Computed values

crystal, symmetry, method, result
Ir₂CaP, "I4₁/amd, #141", r2SCAN meta-GGA, absorptive part of the interband relative permittivity at 0.5 eV 25; absorptive part of the interband relative permittivity at 0.75 eV 24; absorptive part of the interband relative permittivity at 1 eV 31; absorptive part of the interband relative permittivity at 1.25 eV 40; absorptive part of the interband relative permittivity at 1.5 eV 28; absorptive part of the interband relative permittivity at 2 eV 25
PtMg, "P4/mmm, #123", r2SCAN meta-GGA, absorptive part of the interband relative permittivity at 0.5 eV 36; absorptive part of the interband relative permittivity at 0.75 eV 25; absorptive part of the interband relative permittivity at 1 eV 21; absorptive part of the interband relative permittivity at 1.25 eV 19; absorptive part of the interband relative permittivity at 1.5 eV 19; absorptive part of the interband relative permittivity at 2 eV 15
InSc₂Se, "R3m, #160", r2SCAN meta-GGA, absorptive part of the interband relative permittivity at 3 eV 7.8; absorptive part of the interband relative permittivity at 5 eV 5.7
ZnCuBa, "P-6m2, #187", r2SCAN meta-GGA, absorptive part of the interband relative permittivity at 3 eV 5.0; absorptive part of the interband relative permittivity at 5 eV 2.3
BaMg2RhIn, P4/mmm, r2SCAN meta-GGA, absorptive part of the interband relative permittivity at 0.5 eV 12; absorptive part of the interband relative permittivity at 0.75 eV 11; absorptive part of the interband relative permittivity at 1 eV 10; absorptive part of the interband relative permittivity at 1.25 eV 7.3; absorptive part of the interband relative permittivity at 1.5 eV 7.9; absorptive part of the interband relative permittivity at 2 eV 12
Ga₂PtMgBa, "Imm2, #44", r2SCAN meta-GGA, absorptive part of the interband relative permittivity at 0.5 eV 54; absorptive part of the interband relative permittivity at 0.75 eV 38; absorptive part of the interband relative permittivity at 1 eV 39; absorptive part of the interband relative permittivity at 1.25 eV 30; absorptive part of the interband relative permittivity at 1.5 eV 25; absorptive part of the interband relative permittivity at 2 eV 18
Ga₃Pd₄Ca₂Si, "P-4m2, #115", r2SCAN meta-GGA, absorptive part of the interband relative permittivity at 3 eV 5.2; absorptive part of the interband relative permittivity at 5 eV 6.2
In₅IrY, "P4/mmm, #123", r2SCAN meta-GGA, absorptive part of the interband relative permittivity at 0.5 eV 38; absorptive part of the interband relative permittivity at 0.75 eV 39; absorptive part of the interband relative permittivity at 1 eV 32; absorptive part of the interband relative permittivity at 1.25 eV 25; absorptive part of the interband relative permittivity at 1.5 eV 23; absorptive part of the interband relative permittivity at 2 eV 25
Pd₂MgSb, "P6₃/mmc, #194", r2SCAN meta-GGA, absorptive part of the interband relative permittivity at 3 eV 11; absorptive part of the interband relative permittivity at 5 eV 8.2
Rh₃Ge₂, "P-3m1, #164", r2SCAN meta-GGA, absorptive part of the interband relative permittivity at 0.5 eV 15; absorptive part of the interband relative permittivity at 0.75 eV 17; absorptive part of the interband relative permittivity at 1 eV 17; absorptive part of the interband relative permittivity at 1.25 eV 19; absorptive part of the interband relative permittivity at 1.5 eV 20; absorptive part of the interband relative permittivity at 2 eV 16
AlNi₂, "C2/m, #12", r2SCAN meta-GGA, absorptive part of the interband relative permittivity at 0.5 eV 50; absorptive part of the interband relative permittivity at 0.75 eV 41; absorptive part of the interband relative permittivity at 1 eV 36; absorptive part of the interband relative permittivity at 1.25 eV 36; absorptive part of the interband relative permittivity at 1.5 eV 27; absorptive part of the interband relative permittivity at 2 eV 18
NiCoZr₃, "C2/m, #12", r2SCAN meta-GGA, absorptive part of the interband relative permittivity at 3 eV 16; absorptive part of the interband relative permittivity at 5 eV 9.5